- orpiment (diarsenic trisulfide) in P2₁/c, fluorine substituting for sulfur, site 4e at 0.06 0.71 0.12: r2SCAN+rVV10 with HSE06 band edges zero-phonon line for electron capture in charge state +1 1.42 eV, relaxation energy E_rel (electron capture, initial charge +1) 0.85 eV, photoluminescence peak energy for radiative recombination of a conduction-band electron with the defect in charge state +1 0.57 eV, PL FWHM (300 K, electron capture, initial charge +1) 0.51 eV
- Sr₂TiO₃F₂ in P4/nmm, oxygen antisite on the fluorine site, site 2c at 0.25 0.25 0.56: r2SCAN with HSE06 band edges (remark: further charges may be stable) zero-phonon line for electron capture in charge state 0 3.03 eV, relaxation energy E_rel (electron capture, initial charge 0) 1.06 eV, average phonon energy for electron capture in charge state 0 49 meV, lower bound on the Huang–Rhys factor S for electron capture in charge state 0 21.6, classical electron capture barrier for charge state 0 0.91 eV, photoluminescence peak energy for radiative recombination of a conduction-band electron with the defect in charge state 0 1.97 eV
- molybdic oxide-II in P2₁/m, interstitial lithium: DD-RSH-CAM (remark: further charges may be stable) E_ZPL (hole capture, initial charge 0) 3.64 eV, relaxation energy for hole capture in charge state 0 1.07 eV, luminescence peak if a centre of charge 0 captures a hole radiatively 2.57 eV, photoluminescence linewidth at room temperature for recombination of a valence-band hole with the defect in charge state 0 0.73 eV
- CaBi₂O₄ in C2/m, nitrogen substituting for oxygen, site 4i at 0.18 0 0.32: r2SCAN with HSE06 band edges zero-phonon line for electron capture in charge state 0 1.62 eV, relaxation energy E_rel (electron capture, initial charge 0) 1.04 eV, average phonon energy for electron capture in charge state 0 37 meV, lower bound on the Huang–Rhys factor S for electron capture in charge state 0 28.1, classical electron capture barrier for charge state 0 0.08 eV
- perovskite caesium calcium fluoride, interstitial hydrogen: r2SCAN with HSE06 band edges E_ZPL (hole capture, initial charge -1) 5.67 eV, relaxation energy for hole capture in charge state -1 2.15 eV, average vibrational quantum for hole capture by a center of charge -1 31 meV, lower limit of the Huang-Rhys parameter for hole capture at q = -1 68.6, luminescence peak if a centre of charge -1 captures a hole radiatively 3.52 eV
- Al₁₇O₂₁N₃ in P1, carbon substituting for nitrogen, site 1a at 0.48 0.24 0.51: r2SCAN with HSE06 band edges E_ZPL (hole capture, initial charge -1) 3.08 eV, relaxation energy for hole capture in charge state -1 1.27 eV, average vibrational quantum for hole capture by a center of charge -1 80 meV, lower limit of the Huang-Rhys parameter for hole capture at q = -1 15.8, classical nonradiative hole-trapping barrier (defect charge -1 before capture) 0.65 eV, luminescence peak if a centre of charge -1 captures a hole radiatively 1.81 eV
- SrCaO2 in I41/amd, Sr vacancy: r2SCAN with HSE06 band edges zero-phonon line for electron capture in charge state -1 3.54 eV, relaxation energy E_rel (electron capture, initial charge -1) 0.84 eV, average phonon energy for electron capture in charge state -1 45 meV, lower bound on the Huang–Rhys factor S for electron capture in charge state -1 18.6, classical electron capture barrier for charge state -1 2.17 eV, photoluminescence peak energy for radiative recombination of a conduction-band electron with the defect in charge state -1 2.70 eV
- monoclinic scandium(III) oxide, magnesium substituting for scandium, site 4i at 0.47 0 0.18: r2SCAN with HSE06 band edges zero-phonon line for electron capture in charge state 0 4.42 eV, relaxation energy E_rel (electron capture, initial charge 0) 1.28 eV, average phonon energy for electron capture in charge state 0 61 meV, lower bound on the Huang–Rhys factor S for electron capture in charge state 0 21.0, classical electron capture barrier for charge state 0 1.91 eV, photoluminescence peak energy for radiative recombination of a conduction-band electron with the defect in charge state 0 3.13 eV
- 2H-WSe2 in P63/mmc, F on Se's site: DD-RSH-CAM zero-phonon line for electron capture in charge state +1 0.81 eV, relaxation energy E_rel (electron capture, initial charge +1) 0.52 eV, average phonon energy for electron capture in charge state +1 19 meV, lower bound on the Huang–Rhys factor S for electron capture in charge state +1 27.0, classical electron capture barrier for charge state +1 0.04 eV
- double perovskite strontium magnesium molybdenum oxide in I4/m, fluorine substituting for oxygen, site 8h at 0.22 0.29 0: r2SCAN with HSE06 band edges (remark: further charges may be stable) E_ZPL (hole capture, initial charge 0) 2.88 eV, relaxation energy for hole capture in charge state 0 0.85 eV, average vibrational quantum for hole capture by a center of charge 0 79 meV, lower limit of the Huang-Rhys parameter for hole capture at q = 0 10.8, classical nonradiative hole-trapping barrier (defect charge 0 before capture) 1.21 eV, luminescence peak if a centre of charge 0 captures a hole radiatively 2.03 eV
- Li₂CN₂ (lithium carbodiimide) in I4/mmm, phosphorus substituting for nitrogen: r2SCAN with HSE06 band edges zero-phonon line for electron capture in charge state +1 3.77 eV, relaxation energy E_rel (electron capture, initial charge +1) 0.76 eV, average phonon energy for electron capture in charge state +1 93 meV, lower bound on the Huang–Rhys factor S for electron capture in charge state +1 8.2, classical electron capture barrier for charge state +1 2.95 eV, photoluminescence peak energy for radiative recombination of a conduction-band electron with the defect in charge state +1 3.01 eV
- MoSeS (molybdenum sulfoselenide) in P3̄m1, sulfur antisite on the molybdenum site: r2SCAN+rVV10 with HSE06 band edges (remark: further charges may be stable) E_ZPL (hole capture, initial charge -1) 0.68 eV, relaxation energy for hole capture in charge state -1 0.05 eV, luminescence peak if a centre of charge -1 captures a hole radiatively 0.63 eV, photoluminescence linewidth at room temperature for recombination of a valence-band hole with the defect in charge state -1 0.12 eV
- Y₂OS₂ in P2₁/c, oxygen antisite on the sulfur site, site 4e at 0.18 0.63 0.58: r2SCAN with HSE06 band edges zero-phonon line for electron capture in charge state +1 3.27 eV, relaxation energy E_rel (electron capture, initial charge +1) 0.69 eV, average phonon energy for electron capture in charge state +1 31 meV, lower bound on the Huang–Rhys factor S for electron capture in charge state +1 22.4, classical electron capture barrier for charge state +1 2.41 eV, photoluminescence peak energy for radiative recombination of a conduction-band electron with the defect in charge state +1 2.58 eV
- SnNb₂O₆ (tin niobate) in C2/c, indium substituting for tin: r2SCAN with HSE06 band edges E_ZPL (hole capture, initial charge -1) 1.34 eV, relaxation energy for hole capture in charge state -1 0.70 eV, average vibrational quantum for hole capture by a center of charge -1 44 meV, lower limit of the Huang-Rhys parameter for hole capture at q = -1 16.0, classical nonradiative hole-trapping barrier (defect charge -1 before capture) 0.14 eV, luminescence peak if a centre of charge -1 captures a hole radiatively 0.64 eV
- β-trisilicon tetranitride, gold substituting for silicon: r2SCAN with HSE06 band edges zero-phonon line for electron capture in charge state -1 3.16 eV, relaxation energy E_rel (electron capture, initial charge -1) 0.63 eV, average phonon energy for electron capture in charge state -1 92 meV, classical electron capture barrier for charge state -1 2.54 eV, photoluminescence peak energy for radiative recombination of a conduction-band electron with the defect in charge state -1 2.53 eV, PL FWHM (300 K, electron capture, initial charge -1) 0.58 eV
- orthorhombic strontium hafnium oxide in Pnma, niobium substituting for hafnium: HSE06 E_ZPL (hole capture, initial charge 0) 4.18 eV, relaxation energy for hole capture in charge state 0 1.03 eV, average vibrational quantum for hole capture by a center of charge 0 84 meV, lower limit of the Huang-Rhys parameter for hole capture at q = 0 12.3, classical nonradiative hole-trapping barrier (defect charge 0 before capture) 2.39 eV, luminescence peak if a centre of charge 0 captures a hole radiatively 3.15 eV
- P₂Te₂O₉ in Cc, oxygen vacancy defect, site 4a at 0.07 0.09 0.17: r2SCAN with HSE06 band edges zero-phonon line for electron capture in charge state +1 2.73 eV, relaxation energy E_rel (electron capture, initial charge +1) 2.19 eV, average phonon energy for electron capture in charge state +1 32 meV, lower bound on the Huang–Rhys factor S for electron capture in charge state +1 68.8, classical electron capture barrier for charge state +1 0.03 eV